First-principles data

cubic TiTa3C4 [Pm-3m] was studied in r²SCAN, where its energy of formation equals -0.87 eV per atom.
tetragonal PdPb3O4 [P4mm] was studied in HSE06+D3, where its energy of formation equals -0.85 eV per atom.
Within PBEsol+SOC, tetragonal Pd2YSi2 [I4/mmm] is found to have an energy of formation of -1.01 eV per atom.
hexagonal Sc2CBr [P63/mmc] was studied in r²SCAN, where its energy of formation equals -1.11 eV per atom.